Computed values

With DFT-r2SCAN, we obtain for Pd9Nb2Sb in No. 123 a Nb 4d partial density of states at the Fermi level per eV per Nb atom of 1.03, a Pd 4d partial density of states at the Fermi level per eV per Pd atom of 0.25, a Sb 5s partial density of states at the Fermi level per eV per Sb atom of 0.013 and a Sb 5p partial density of states at the Fermi level per eV per Sb atom of 0.91.

With DFT-r2SCAN, we obtain for ThRu2SiC in Cmcm a Th 6d partial density of states at the Fermi level per eV per Th atom of 0.30, a Th 5f partial density of states at the Fermi level per eV per Th atom of 0.13, a Ru 4d partial density of states at the Fermi level per eV per Ru atom of 0.50, a Si 3p partial density of states at the Fermi level per eV per Si atom of 0.14 and a C 2p partial density of states at the Fermi level per eV per C atom of 0.13.

With DFT-r2SCAN, we obtain for Ti5Fe4Co in P4/mmm a Ti 3d partial density of states at the Fermi level per eV per Ti atom of 0.32, a Fe 3d partial density of states at the Fermi level per eV per Fe atom of 0.36 and a Co 3d partial density of states at the Fermi level per eV per Co atom of 0.28.

With DFT-r2SCAN, we obtain for GdIrIn in P-62m a Gd 5d partial density of states at the Fermi level per eV per Gd atom of 0.64, a Gd 4f partial density of states at the Fermi level per eV per Gd atom of 0.045, an Ir 5d partial density of states at the Fermi level per eV per Ir atom of 0.47, an In 5s partial density of states at the Fermi level per eV per In atom of 0.049 and an In 5p partial density of states at the Fermi level per eV per In atom of 0.58.